Computed values

compound; space group; system; theory; remark; net magnetization [Bohr magnetons per atom]; observed
Na₂AgCaF₆; P1; -; DFT-r2SCAN; -; 0.1; -
ScV₂O₆; Cm; -; r2SCAN+U; -; 0.0; -
Zr₃Cu₂Zn; P4/mmm; -; DFT-r2SCAN; -; 0.2; -
MoAlO4; Cmmm; on the lattice of MoInO4; MGGAC; -; 0.2; -
CrAlSe₃; Cmc2₁; -; rVV10; -; 0.6; -
Na₂CoU₂(C₂O₄)₆·4H₂O; P1̄; -; r2SCAN+U; -; 0.1; -
La₃BeVS₇; P6₃; -; DFT-r2SCAN; -; 0.2; -
RbEu2Br5; I4/mcm; -; r2SCAN+rVV10; -; 1.8; -
Mn2CrTi2O8; P1; -; r2SCAN+U; the magnetic order is undecided; 0.2; -
NiCu; Pm-3m; -; DFT-HSE06; -; 0.3; -
MgHfCo₂; Fm3̄m; -; DFT-r2SCAN; -; 0.0; -
VAu; P4/nmm; cell parameters taken from TiAu; HISS; doubtful: the cell isn't fully relaxed; 1.3; -
AgCuAsO₄; I4̄; -; DFT-PBEsol; -; 0.1; -
YMgFe₄; F4̄3m; -; DFT-r2SCAN; -; 1.5; -
SmCo2P2; I4/mmm; -1.6% uniaxial strain along [001]; r2SCAN+SOC; doubtful: the cells may be in different spin or electronic states, so their differences needn't come from the stated change; 1.4; -
BaYGa; P4/nmm; -; DFT-r2SCAN; -; 0.0; -
B3 zinc oxide; -; -; DFT-HSE06; -; 0.0; "ZnO (P63mc): saturation moment per atom = 0.0045 μB (298 K, defect-induced, 480 nm sputtered oxygen-tuned film; thicker films diamagnetic, SQUID magnetometry)"
MnPtZnGa; I4̄m2; -; DFT-r2SCAN; -; 0.0; -
GdYS₃; Pnma; -; DFT-r2SCAN; -; 0.0; -
ScNi₄Sb; F4̄3m; -; DFT-r2SCAN; -; 0.0; -
TaNb₂B₂; P4/mbm; -; DFT-r2SCAN; -; 0.0; -
hexagonal antiperovskite Ba3SbN; P63/mmc; -; DFT-r2SCAN; -; 0.0; -
(010)-oriented Rb₂NaMnO₄ surface; P2₁/m; slab thickness = 14.9 Å; DFT-PBEsol; -; 0.2; -
Sr2N2Cl; C2/c; -; DFT-r2SCAN; -; 0.0; -
MnRhF₆; R3̄; cell parameters taken from CoRhF₆; r2SCAN-L; -; 0.5; -
CoAu₂CuSn₂; Immm; under uniaxial strain of -1.5% in the [100] direction; DFT-PBEsol; not the ground state; 0.1; -
ZrTiMo; Imma; -; DFT-r2SCAN; -; 0.0; -
NaPb₂CeTe₄; P2/m; -; r2SCAN+rVV10; -; 0.1; -
rhombohedral BiAlO3; R3c; -; DFT-r2SCAN; -; 0.0; -
Mg₂Sc₂MnS₆; -; film, in (110) orientation,, film thickness ~10 Å, plane indexed on the ordered lattice, O replacing the outermost S atoms; DFT-HSE06; -; 0.5; -
RbAu₃Se₂; P3̄m1; -; rev-vdW-DF2; -; 0.0; -
Sr₆MnIn(BO₃)₆; P1̄; -; r2SCAN+U; -; 0.1; -